DFT results

Electron self-trapping in scandium tellurate (Sc₂TeO₆) (P4₂/mnm, No. 136) was studied in r²SCAN, where its self-trapping energy equals 0.73 eV, its level depth from the CBM (E_CBM − E) equals 2.00 eV, its lattice deformation energy equals 1.27 eV and its migration barrier equals 0.41 eV. Within r2SCAN+U shifted to the HSE06 gap, Cr4 F12 W1 (I4/mmm, No. 139) is found to have a calculated E_onset − E_g of 1.31 eV, a direct-transition absorption onset at α = 10 × 10⁴ cm⁻¹ of 4.32 eV, an optical absorption coefficient for vertical transitions at a wavelength of 589 nm of 0.00 per μm and an ideal PCE at 0.5 μm absorber thickness (direct transitions only) of 0.4 %.